Computed values

| crystal | symmetry | functional | result |
|---|---|---|---|
| orthorhombic CNBr | Pmmn, #59 | r2SCAN+D4 | volume of the conventional unit cell 132.4 Å³; number of atoms in the cell 6; volume per atom 22.07 Å³ |
| rhombohedral Ba2Pt | R-3m, #166 | r2SCAN+rVV10 | volume of the conventional unit cell (hexagonal axes) 399.7 Å³; number of formula units Z 3 |
| monoclinic Mo2Al3 | C2/m, #12 | r2SCAN | volume of the conventional unit cell (10 atoms) 150.5 Å³ |
| rhombohedral ZnInGa3ON4 | R3m, #160 | r2SCAN+rVV10 | volume of the conventional unit cell (hexagonal axes, Z = 3) 366.6 Å³; volume per atom 12.22 Å³ |
| trigonal Rb3CePa2O9 | P-3m1, #164 | r2SCAN | volume of the conventional unit cell 253.4 Å³; number of formula units Z 1 |
| rhombohedral Al2CS | R-3m, #166 | r2SCAN | volume of the conventional unit cell (hexagonal axes, 24 atoms) 381.1 Å³ |
| tetragonal Ti3Au2Ga | P4/mmm, #123 | optB88-vdW | volume of the conventional unit cell (6 atoms) 99.09 Å³ |
| orthorhombic Mg2CrMoO8 | Amm2, #38 | CHGNet 0.3.0 (machine-learned potential) | volume of the conventional unit cell 322.8 Å³; number of formula units Z 2; volume per atom 13.45 Å³ |
| tetragonal Pd3Au | I4/mmm, #139 | PBEsol | volume of the conventional unit cell (Z = 2) 121.1 Å³; volume per atom 15.14 Å³ |
| ScMg2Pd2Ga | Pmc21 | r2SCAN | volume of the conventional unit cell (Z = 2) 215.5 Å³ |
| monoclinic Cd10SSe9 | Cm, #8 | PBEsol | volume of the conventional unit cell 1110 Å³; number of formula units Z 2 |
| monoclinic La2ThPuSe4 | P2/m, #10 | r2SCAN+rVV10 | volume of the conventional unit cell (8 atoms) 214.8 Å³; volume per atom 26.85 Å³ |
| tetragonal KLaSn2S6 | P4/mmm, #123 | WC | volume of the conventional unit cell (Z = 1) 252.2 Å³; volume per atom 25.22 Å³ |
| NbPt3S4Se4 | P-6m2 | r2SCAN+D3(BJ) | volume of the conventional unit cell 240.4 Å³; number of formula units Z 1 |
| orthorhombic MgCdO2 | Pna21, #33 | r2SCAN | volume of the conventional unit cell 221.1 Å³; number of atoms in the cell 16 |
| tetragonal K2CaMgAs2 | P-4m2, #115 | r2SCAN+rVV10 | volume of the conventional unit cell (6 atoms) 176.1 Å³ |